[r²SCAN+rVV10] SbF5 [C2/c], at 300 K: phonon thermal conductivity = 1.6 W m⁻¹ K⁻¹, phonon thermal conductivity of the isotopically pure crystal = 1.6 W m⁻¹ K⁻¹, lattice thermal conductivity including grain-boundary scattering (100 nm grains) = 1.5 W m⁻¹ K⁻¹, phononic thermal diffusivity = 0.64 mm²/s, ρc_v = 2.48 MJ/(m³ K), heat-capacity-weighted relative anharmonic linewidth (% of phonon frequency) = 5.6
[r²SCAN+rVV10] orthorhombic Br3 Cu1 K2 [Pnma]: lattice vibrational free energy at 50 K = 17 meV atom⁻¹, lattice vibrational free energy at 100 K = 10 meV atom⁻¹, lattice vibrational free energy at 200 K = -20 meV atom⁻¹, lattice vibrational free energy at 298 K = -62 meV atom⁻¹, lattice vibrational free energy at 600 K = -234 meV atom⁻¹, lattice vibrational free energy at 1000 K = -522 meV atom⁻¹
[r2SCAN meta-GGA] Sc2MoO6 [P42/mnm], (110) surface, ending in O over 2 O: change in distance of the outermost O atoms from the slab midplane on relaxation = -0.13 angstrom
[HSE06 hybrid DFT] Ba3Lu2O6 [I4/mmm], Ba 3d5/2 core level: binding energy relative to the valence band maximum = 773.64 eV
[r²SCAN and r²SCAN+rVV10] orthorhombic Cu2 Rb1 Se4 Ta1 [Ama2]: total (electronic + ionic) dielectric constant = 7.8
[r2SCAN meta-GGA] La2Ag4Zn3Al [P-4m2]: magnitude of C_Q(Al) = 4.81 MHz, Al NQR frequency ν_NQR (highest line) = 1.44 MHz
[r2SCAN meta-GGA] tetragonal H5 Li4 Tc1 [I4/m]: minimum technetium–hydrogen bond distance d_min = 1.79 angstrom, minimum lithium–hydrogen bond distance d_min = 1.92 angstrom
[r2SCAN meta-GGA] monoclinic Ca1 Cr1 Cu1 S3 [P2₁/m]: hull distance = 61 meV atom⁻¹, cohesive energy of the solid = 4.33 eV/atom, crystal density = 3.89 g cm⁻³